DFT results

compound & symmetry & system & functional & surface electron affinity (EA) [eV] \\
\hline
Sr5(AsO4)3F & P63/m & (0001) surface, ending in half a plane of Sr over 3 O, from the bulk band edges & HSE & 0.90 \\
NaLiTe(010) surface & Pnma & 6.8 Å film & rSCAN & 2.58 \\
SnSSe & P2/m & sheet, 2 layers & rev-vdW-DF2 & 5.53 \\
Sr2ZnSbN & P21/m & (10-1) surface, ending in Sb over Sr, from the bulk band edges & r²SCAN+rVV10 & 2.90 \\
Mg$_{2}$STe(11$\bar{2}$0) surface & R3m & 12.8 Å film & r²SCAN+D4+SOC & 3.05 \\